Calculated properties

Calculations on Sr$_6$Cu(CN$_2$)$_2$N$_3$ (space group P2$_1$/c) with r2SCAN yield a cell volume (32 atoms) of 557.1 Å³.

Calculations on hcp zinc with PBE yield a cell volume (2 atoms) of 30.28 Å³.

Calculations on Zn$_3$NbAu$_4$ (space group P4/mmm) with PET-MAD-S 1.6 (machine-learned potential) yield a conventional cell volume of 128.7 Å³ and a number of atoms in the cell of 8.

With r2SCAN, we obtain for Zr$_8$C$_2$N$_3$ (space group C2/m) a unit-cell volume of 398.1 Å³, a number of atoms in the cell of 26 and a volume per atom of 15.31 Å³.

With PBEsol, we obtain for Hf2TaNb3W2Si4 (space group Pm) a conventional cell volume of 191.7 Å³ and a number of atoms in the cell of 12.

With r2SCAN, we obtain for molybdenum disilicide (MoSi$_2$) (space group Fddd) a unit-cell volume of 319.2 Å³ and a number of formula units Z of 8.

Calculations on Al3InGa4O12 (space group P-3m1) with MACE-MPA-0 (machine-learned potential) yield a unit-cell volume (20 atoms) of 211.1 Å³ and a volume per atom of 10.55 Å³.

With r2SCAN, we obtain for Ni$_{16}$Ag$_3$Cd$_3$As$_7$ (space group R3m) a volume of the conventional unit cell (hexagonal axes) of 1132 Å³ and a number of formula units Z of 3.

With PBEsol, we obtain for inverse Heusler Fe$_2$CoSi (space group F$\bar{4}$3m) a volume of the unit cell of 169.4 Å³ and a number of atoms in the cell of 16.

Calculations on CaNiSe2 (space group Cmcm) with HSE06 yield a conventional cell volume (16 atoms) of 371.8 Å³ and a volume per atom of 23.24 Å³.

Calculations on InAsSe (space group Pnma) with r2SCAN+rVV10 yield a conventional cell volume (12 atoms) of 318.0 Å³ and a volume per atom of 26.50 Å³.

With optB88-vdW, we obtain for rock-salt HfC (space group Fm-3m) a volume of the conventional unit cell (Z = 4) of 100.5 Å³ and a volume per atom of 12.56 Å³.

With r2SCAN, we obtain for ε-Cu$_3$Sn (space group Pmmn) a unit-cell volume (Z = 2) of 112.2 Å³ and a volume per atom of 14.02 Å³.

With r2SCAN, we obtain for Rb$_2$Zr$_{21}$O$_6$N$_{18}$ (space group P$\bar{6}$2m) a volume of the unit cell of 614.8 Å³ and a number of formula units Z of 1.

With r2SCAN, we obtain for Cu2HgSnS2Se2 (space group Fmm2) a conventional cell volume of 734.5 Å³ and a number of atoms in the cell of 32.

With PBE+U, we obtain for CrSb$_3$Fe$_2$O$_9$ (space group C2/m) a conventional cell volume (60 atoms) of 770.4 Å³.

Calculations on Ca$_3$Sc$_2$Bi$_4$ (space group C2/m) with r2SCAN+rVV10 yield a unit-cell volume of 550.3 Å³ and a number of formula units Z of 2.

With GFN1-xTB (tight binding), we obtain for zinc-blende SiGe a volume of the conventional unit cell of 185.2 Å³, a number of formula units Z of 4 and a volume per atom of 23.15 Å³.

Calculations on PbSi$_3$C$_2$Ge$_2$ (space group R3m) with GFN1-xTB (tight binding) yield a volume of the conventional unit cell (hexagonal axes) of 416.5 Å³ and a number of atoms in the cell of 24.

With r2SCAN+rVV10, we obtain for Rb2TlMg2Br7 (space group I4/mmm) a cell volume V of 752.9 Å³ and a number of formula units Z of 2.

Calculations on KNi$_2$Co$_2$Se$_4$ (space group I$\bar{4}$m2) with r2SCAN+rVV10 yield a conventional cell volume of 350.3 Å³ and a number of formula units Z of 2.

With PBEsol, we obtain for tetragonal As₃CsZn₄ (space group P4/mmm, no. 123) a unit cell volume of 179.7 Å³ and a number of formula units Z of 1.

Calculations on ScAu2Al (space group P63/mmc) with r2SCAN yield a cell volume V (Z = 2) of 146.3 Å³.

Calculations on molybdenum phosphide (MoP) (space group P$\bar{6}$m2) with PBE yield a volume of the conventional unit cell (2 atoms) of 29.07 Å³ and a volume per atom of 14.54 Å³.